DFT results

MgAuSb (space group F-43m); HSE06, intrinsic part, bands filled at 300 K; intrinsic spin Hall conductivity calculated with HSE06 173 ħ/e S/cm; HSE06 spin Hall conductivity with spin polarization parallel to the spin current 0 ħ/e S/cm